NaIrIO6 (P312) / DFT (r2SCAN) / energy offset ΔE to the next same-spin valence band: 0.21 eV